Calculated properties

| Crystal | Space group | Method | Result |
|---|---|---|---|
| NiPO₄ | I4₁md, tetragonal | GGA-PBEsol | unit cell volume (24 atoms) 201.7 Å³ |
| LuCrO4 | I41/amd | GGA-PBE | volume of the unit cell (24 atoms) 311.0 Å³ |
| Rb2Ag2ZrSe4 | C222 | r2SCAN+rVV10 | unit cell volume (18 atoms) 529.9 Å³; volume per atom 29.44 Å³ |
| barium platinum oxide (BaPtO₃) | C2/m, monoclinic | r2SCAN-L | volume of the conventional unit cell 309.7 Å³; number of atoms in the cell 20 |
| La7ThTa7SiO32 | P1 | r2SCANh | unit cell volume 637.0 Å³; number of atoms in the cell 48; volume per atom 13.27 Å³ |
| lanthanum ruthenium copper germanide (La₂RuCu₃Ge₄) | P4̄m2, tetragonal | r²SCAN | volume of the conventional unit cell (Z = 1) 182.0 Å³ |
| Bi3FeCr2O12 | C2/c | r2SCAN+U | unit-cell volume (Z = 4) 963.4 Å³; volume per atom 13.38 Å³ |
| Ga2Al2NP3 | Cm | PET-OMat-S (machine-learned potential) | unit cell volume (Z = 2) 286.0 Å³ |